1. MgCu6In (P-6m2): r²SCAN phonon resistivity ρ_ph perpendicular to c at T = 300 K 7.503 μΩ-cm, phonon contribution to the c-axis resistivity at 300 K 4.670 μΩ-cm, electron-phonon coupling constant λ 0.305, electron MFP at 300 K 16.94 nm
2. BaAuInGe2 (I4mm), on the lattice of BaAuAlGe2: GGA-PBEsol phonon resistivity ρ_ph perpendicular to c at T = 300 K 11.87 μΩ-cm, phonon contribution to the c-axis resistivity at 300 K 23.81 μΩ-cm, electron-phonon coupling constant λ 0.373, electron MFP at 300 K 11.61 nm
3. LaRh2Ge2 (I4/mmm): GGA-PBEsol phonon resistivity ρ_ph perpendicular to c at T = 300 K 39.30 μΩ-cm, phonon contribution to the c-axis resistivity at 300 K 14.78 μΩ-cm, electron-phonon coupling constant λ 0.377, electron MFP at 300 K 7.474 nm
4. Ag2Cu3Ge (R-3m): r²SCAN phonon resistivity ρ_ph perpendicular to c at T = 300 K 14.44 μΩ-cm, phonon contribution to the c-axis resistivity at 300 K 9.122 μΩ-cm, electron-phonon coupling constant λ 0.436, electron MFP at 300 K 9.527 nm
5. V4InGeN2 (P-6m2): r²SCAN phonon resistivity ρ_ph perpendicular to c at T = 300 K 44.46 μΩ-cm, phonon contribution to the c-axis resistivity at 300 K 263.8 μΩ-cm, electron-phonon coupling constant λ 0.814, electron MFP at 300 K 2.092 nm
6. CaAuAl (P-62m), lattice fixed to that of CaCuAl: r²SCAN phonon resistivity ρ_ph perpendicular to c at T = 300 K 18.43 μΩ-cm, phonon contribution to the c-axis resistivity at 300 K 17.70 μΩ-cm, electron-phonon coupling constant λ 0.331, electron MFP at 300 K 9.147 nm
7. RuPt2AgAl2 (P-4m2): r²SCAN phonon resistivity ρ_ph perpendicular to c at T = 300 K 20.95 μΩ-cm, phonon contribution to the c-axis resistivity at 300 K 67.11 μΩ-cm, electron-phonon coupling constant λ 0.236, electron MFP at 300 K 7.590 nm
8. V3Cu4 (P6/mmm): r²SCAN phonon resistivity ρ_ph perpendicular to c at T = 300 K 39.58 μΩ-cm, phonon contribution to the c-axis resistivity at 300 K 55.58 μΩ-cm, electron-phonon coupling constant λ 1.007, electron MFP at 300 K 3.259 nm
9. Lu4N3 (I4/mmm): r²SCAN phonon resistivity ρ_ph perpendicular to c at T = 300 K 29.13 μΩ-cm, phonon contribution to the c-axis resistivity at 300 K 32.93 μΩ-cm, electron-phonon coupling constant λ 0.306, electron MFP at 300 K 7.658 nm
10. BaSrPdSi (R3m): r²SCAN phonon resistivity ρ_ph perpendicular to c at T = 300 K 40.37 μΩ-cm, phonon contribution to the c-axis resistivity at 300 K 505.0 μΩ-cm, electron-phonon coupling constant λ 0.332, electron MFP at 300 K 6.927 nm
11. RbAu5 (P6/mmm): GGA-PBEsol phonon resistivity ρ_ph perpendicular to c at T = 300 K 14.71 μΩ-cm, phonon contribution to the c-axis resistivity at 300 K 7.983 μΩ-cm, electron-phonon coupling constant λ 0.266, electron MFP at 300 K 17.48 nm